First-principles data

Task: estimate the SevenNet-0 (machine-learned potential) result for Au5CuNi3 (#42) (remark: doubtful: it relaxed to a cell whose proportions differ from the given one's by over 8%).
Answer: unit cell volume (Z = 4) 543.4 Å³ and volume per atom 15.09 Å³

Task: estimate the PET-MAD-S 1.6 (machine-learned potential) result for Mg2Zn4Se3S2Te (#1).
Answer: unit cell volume (Z = 1) 283.9 Å³